First-principles data

MgMoRh2 (space group P4/mmm) was studied in PBEsol+DMFT, where its Sommerfeld coefficient γ equals 6.960 mJ/(mol K²). LaCoGe (space group P4/nmm) was studied in PBEsol+DMFT, where its Sommerfeld coefficient γ equals 13.692 mJ/(mol K²). Within PBEsol+DMFT, D019 Ti3In (space group P63/mmc) (-0.5% biaxial strain in the (0001) plane) is found to have a Sommerfeld coefficient γ of 11.952 mJ/(mol K²). Within PBEsol+DMFT, Ir2RhAl3 (space group Cmmm) ((001) biaxial strain, ε = -1%) is found to have a Sommerfeld coefficient γ of 3.360 mJ/(mol K²). Within PBEsol+DMFT, Zr2TiSi2 (space group P4/mbm) is found to have a Sommerfeld coefficient γ of 14.455 mJ/(mol K²). Within PBEsol+DMFT, Pt12Co2Ni (space group I4/m) is found to have a Sommerfeld coefficient γ of 149.32 mJ/(mol K²). Ta5W4Ni (space group P4/mmm) was studied in PBEsol+DMFT, where its Sommerfeld coefficient γ equals 22.52 mJ/(mol K²). Within PBEsol+DMFT, Ti3Sn (space group Cmcm) is found to have a Sommerfeld coefficient γ of 10.584 mJ/(mol K²).